crystal	space group	case	theory	remark	result
Al$_3$Zn$_4$AgY$_2$	P-4m2	-	r2SCAN meta-GGA	-	abs. cross section per particle volume (small sphere in water, 400–700 nm) 16 μm²/μm³; abs. cross section per particle volume (small sphere in water, 700–1350 nm) 6.3 μm²/μm³
anti-ThCr2Si2-type La$_2$BiO$_2$ (103) grown on rhombohedral CdCN$_2$ (11-20)	-	-	r²SCAN+rVV10	this method failed a lab check: work of separation	work of separation 0.932 J m-2
Al$_2$Ni$_2$CoTi	Cmmm	(010) surface, 6.2 Å film	HISS	doubtful: it includes the strain energy of another functional's geometry	specific surface energy 1.6 J m-2
In$_6$CdBr$_8$	R-3	-	HSE06 hybrid DFT	-	calculated E$_g$ 2.8 eV
Sr4Pt3Cu	Pmm2	-	r2SCAN meta-GGA	-	elastic stiffness constant C$_{11}$ 73.9 GPa; elastic stiffness constant C$_{12}$ 34.8 GPa; elastic stiffness constant C$_{13}$ 32.4 GPa; elastic stiffness constant C$_{22}$ 80.4 GPa; elastic stiffness constant C$_{23}$ 39.8 GPa; elastic stiffness constant C$_{33}$ 74.2 GPa
Bi2SiO5	Cmc21	-	r²SCAN shifted to the HSE06 gap with spin–orbit coupling	-	n (E ∥ a, λ = 589 nm) 2.16; refractive index n along [010] at λ = 589 nm 2.24; refractive index at 589 nm for light polarized along c 2.26
TiTe	P63/mmc	-	r²SCAN, harmonic	-	lowest Γ-point optical phonon frequency (r2SCAN, negative if imaginary) 118 cm-1; highest Γ-point phonon frequency without LO-TO splitting (r2SCAN) 247 cm-1; lowest phonon frequency at cell-doubling wave vectors from r2SCAN (negative values denote imaginary modes) -48 cm-1; largest imaginary phonon frequency (r2SCAN, given as negative, 0 if none) -48 cm-1; maximum phonon energy ħω_max (r²SCAN) 249 cm-1
PdCd$_3$	I4/mmm	-	PBEsol+SOC	-	DOS within ~0.2 eV of E$_F$ 0.310 states/eV per atom; mean carrier speed at the Fermi energy 9.991 10⁵ m/s
ordered K$_{0.5}$Na$_{0.5}$NbO$_3$	Pm	-	mTASK	-	calculated minimum direct band gap 3.421 eV
Mg2Rh5GaSi2	P4/mbm	-	r2SCAN meta-GGA	-	N(E$_F$) 0.29 per eV per atom
Ag$_2$SrBSe$_4$	I222	-	r2SCAN meta-GGA	-	principal EFG component V$_{zz}$ at the Ag site 7.19 ×10²¹ V/m²; asymmetry parameter η of the Ag EFG tensor 0.79; principal EFG component V$_{zz}$ at the Sr site -2.62 ×10²¹ V/m²; asymmetry parameter η of the Sr EFG tensor 0.08; absolute value of eQV_zz/h at the strontium nucleus 19.3 MHz; highest Sr NQR frequency 3.22 MHz
Al$_2$Sc$_2$B$_3$N$_7$	Imm2	on the lattice of Ga2Al2B3N7	DFT (PBEsol)	-	CBM effective mass 0.47 mₑ
VMg$_2$N$_3$	Cmc2$_1$	-	r2SCAN meta-GGA	-	elastic stiffness constant C$_{11}$ 249 GPa; elastic stiffness constant C$_{12}$ 102 GPa; elastic stiffness constant C$_{13}$ 106 GPa; elastic stiffness constant C$_{22}$ 246 GPa; elastic stiffness constant C$_{23}$ 120 GPa; elastic stiffness constant C$_{33}$ 137 GPa
3R-MoSe2	R3m	-1.2% biaxial strain in the (0001) plane	CHGNet 0.3.0+D3(BJ) (machine-learned potential)	-	E(ε) − E(0) 4.427 meV/atom; half-trace of the in-plane stress tensor (compression negative) -2.849 GPa
CuNiMn$_2$Sb$_2$	R3m	-	r2SCAN meta-GGA	-	elastic stiffness constant C$_{11}$ 173 GPa; elastic stiffness constant C$_{12}$ 68.3 GPa; elastic stiffness constant C$_{13}$ 61.6 GPa; elastic stiffness constant C$_{33}$ 178 GPa; elastic stiffness constant C$_{44}$ 47.3 GPa; elastic stiffness constant C$_{14}$ -8.3 GPa
TiRb$_2$F$_8$	C2/m	-	r2SCAN meta-GGA	-	ΔE$_{hull}$ 41 meV/atom; cohesive energy 4.06 eV atom⁻¹; crystal density 3.12 g/cm^3
BiAgSeS	P6$_3$mc	-	r²SCAN+rVV10	-	centroid of the occupied Se 4p PDOS (E$_{VBM}$ = 0) -2.40 eV; occupation n_3p per S atom 4.7; centroid of the occupied S 3p PDOS (E$_{VBM}$ = 0) -2.77 eV
Ga$_2$Mn$_2$YC	P4/mmm	-	r2SCAN meta-GGA	-	elastic stiffness constant C$_{11}$ 226 GPa; elastic stiffness constant C$_{12}$ 55.5 GPa; elastic stiffness constant C$_{13}$ 68.9 GPa; elastic stiffness constant C$_{33}$ 198 GPa; elastic stiffness constant C$_{44}$ 75.0 GPa; elastic stiffness constant C$_{66}$ 82.6 GPa
beta-Y2Si2O7	C2/m	+2% biaxial strain in the (001) plane	optB88-vdW	-	calculated E$_g$ 4.6 eV
C$_8$H$_{10}$ClN$_3$O	P-1	-	r²SCAN+rVV10	-	B/G ratio 3.35; longitudinal wave speed c$_L$ 3.72 km/s; transverse sound velocity 1.72 km/s; average acoustic velocity 1.94 km/s; Debye temperature T$_D$ 269 K; minimum lattice thermal conductivity κ$_{min}$ 0.87 W/(m K)
Na2BiCuF8	P-1	-	r2SCAN meta-GGA	-	ΔE$_{hull}$ 86 meV/atom; cohesive energy 3.66 eV atom⁻¹; crystal density 4.61 g/cm^3; formation enthalpy with spin-orbit coupling -2.330 eV atom⁻¹
Ag$_2$BaTe$_2$	Pnma	(111) surface	r²SCAN+rVV10	-	specific surface energy 0.6 J m-2
Ag$_2$SrGeSeS$_3$	P1	n-type conduction	HSE06 with spin–orbit coupling	-	maximum power factor divided by relaxation time at 300 K with a Seebeck coefficient magnitude of at least 100 μV/K 2.2 ×10¹⁰ W/(m K² s); maximum power factor divided by relaxation time at 600 K with a Seebeck coefficient magnitude of at least 100 μV/K 10 ×10¹⁰ W/(m K² s); maximum power factor divided by relaxation time at 900 K with a Seebeck coefficient magnitude of at least 100 μV/K 26 ×10¹⁰ W/(m K² s)
Li$_2$B$_3$O$_4$F$_3$	P2$_1$2$_1$2$_1$	at 300 K	r2SCAN meta-GGA	-	median group velocity of heat-carrying phonons 2.2 km/s